{"formula": "CdCl₄Fe", "sg": "I4̄, #82", "xc": "r2SCAN+U+rVV10 shifted to the HSE06 gap", "direct optical absorption onset E_onset at 1 μm⁻¹ [eV]": 3.59, "calculated E_onset − Eg [eV]": 0.19, "direct optical absorption onset E_onset at 10 μm⁻¹ [eV]": 4.92, "coefficient of direct absorption for 589 nm light [per μm]": 0.00, "η_max of an ideal 0.5 μm thick solar cell (direct transitions only) [%]": 0.4}